First-principles data

Q: What does r²SCAN+rVV10 give for non-crystalline SnO2–ZnO (77 mol% SnO2, 23 mol% ZnO) (remark: a learned potential made the glass; this method failed its lab check; its conductivities tend to be low)?
A: The Allen–Feldman (AF) thermal conductivity at T = 300 K is 0.810 W/(m K) and the thermal diffusivity κ/(ρc) at 300 K is 0.323 mm²/s.